{"compound": "Y3Au4Al2", "space_group": "C2/m, No. 12", "method": "r2SCAN", "bandgap calculated with spin–orbit coupling (SOC) [eV]": 0.00}
{"compound": "GdPaRu2", "space_group": "P4/mmm, No. 123", "method": "r2SCAN", "number of electrons in occupied 5f states per Pa atom": 1.7, "barycentre of the filled part of the Pa 5f band referenced to the Fermi energy [eV]": -1.91, "number of electrons in occupied 4d states per Ru atom": 7.3, "barycentre of the filled part of the Ru 4d band referenced to the Fermi energy [eV]": -2.46}
{"compound": "BiScTe3", "space_group": "R3m, No. 160", "method": "HSE06+D3", "calculated lowest direct bandgap [eV]": 1.19, "D_calc [g/cm^3]": 7.08, "signed distance to the hull of all other phases (positive above) [meV atom⁻¹]": 22}
{"compound": "TiTeS", "space_group": "P3m1, No. 156", "method": "r2SCAN+rVV10", "spectral width of the indefinite-permittivity range [eV]": 0.00, "mean imaginary part of the interband dielectric function from 800 to 2500 nm": 23}
{"compound": "ScGe2TaO8", "space_group": "I-4m2", "method": "DD-r2SCANH+SOC", "calculated smallest direct gap [eV]": 6.745}
{"compound": "Ca3Au4Si2", "space_group": "C2/m, No. 12", "method": "r2SCAN", "stiffness matrix element C44 [GPa]": 28.9, "stiffness matrix element C55 [GPa]": 29.3, "stiffness matrix element C66 [GPa]": 28.4, "stiffness matrix element C15 [GPa]": -21.2, "stiffness matrix element C25 [GPa]": -20.5, "stiffness matrix element C35 [GPa]": -24.2}
{"compound": "K2PdTeSe", "space_group": "Imm2", "method": "r2SCAN+rVV10", "CBM effective mass [m_0]": 0.50}
{"compound": "SrPd2Pt3", "space_group": "P6/mmm", "method": "r2SCAN", "R(450 nm) [%]": 63, "R(550 nm) [%]": 64, "R(633 nm) [%]": 64, "R(650 nm) [%]": 65}